Calculations on Cs4Ge3S3 (space group Fmm2) with DFT-PBEsol yield a unit cell volume (40 atoms) of 1411 Å³ and a volume per atom of 35.28 Å³.

Calculations on Ga4PSb3 (space group R3m) with DFT (LDA) yield a unit cell volume (hexagonal axes) of 617.4 Å³ and a number of formula units Z of 3.

Calculations on ZnGePAs (space group R3m) with DFT-HSE06 yield a unit cell volume (hexagonal axes) of 259.9 Å³ and a number of atoms in the cell of 12.

Calculations on NaTa12Nb4W5Te2 (space group P4/mmm) with DFT-r2SCAN yield a unit cell volume of 440.2 Å³ and a number of formula units Z of 1.

With DFT-r2SCAN, we obtain for Os4AlSi3 (osmium aluminum silicide) (space group P4/mmm) a unit cell volume (Z = 1) of 102.5 Å³.

With HISS, we obtain for Hf2V2CN2 (space group Imm2) a unit cell volume (Z = 2) of 163.3 Å³.

With r2SCAN+rVV10, we obtain for Pb2TeO6 (space group P312) a unit cell volume (9 atoms) of 136.3 Å³.

Calculations on intermetallic RhCu2 (space group I4/mmm) with DFT-HSE06 yield a unit cell volume (Z = 2) of 75.30 Å³.

With vdW-DF-cx, we obtain for K2LiSb (space group F-43m) a unit cell volume (16 atoms) of 479.6 Å³.

Calculations on Ba2Mn3As4 (barium manganese arsenide) (space group P21/m) with DFT-r2SCAN yield a unit cell volume of 885.6 Å³, a number of formula units Z of 4 and a volume per atom of 24.60 Å³.

Calculations on ZnScInSSe3 (space group P1) with DFT-r2SCAN yield a unit cell volume of 189.0 Å³ and a number of formula units Z of 1.

Calculations on ordered Ga0.5In1.5O3 (space group R3) with SevenNet-0+D3(BJ) (machine-learned potential) yield a unit cell volume (hexagonal axes) of 365.7 Å³ and a number of atoms in the cell of 30.

With DFT-PBEsol, we obtain for intermetallic La2Au3AlSn4 (space group P-4m2) a unit cell volume of 237.8 Å³ and a number of formula units Z of 1.

Calculations on intermetallic NaAg8Al4 (space group I4/mmm) with DFT-r2SCAN yield a unit cell volume of 457.6 Å³ and a number of atoms in the cell of 26.

With DFT-PBE, we obtain for Si2GeC (space group P-4m2) a unit cell volume of 61.36 Å³ and a number of formula units Z of 1.

With r2SCAN+SOC, we obtain for intermetallic CaPt2In (space group P63/mmc) a unit cell volume of 162.1 Å³ and a number of atoms in the cell of 8.